First-principles data

We ran r2SCAN+rVV10 on monoclinic V$_3$Ca$_2$O$_8$ (No. 12) and found that its volume of the unit cell is 308.4 Å³ and its number of formula units Z is 2.

When In2Li2SrP2 (R-3m) is calculated with PBEsol, the volume of the unit cell (hexagonal axes, Z = 3) is 442.9 Å³.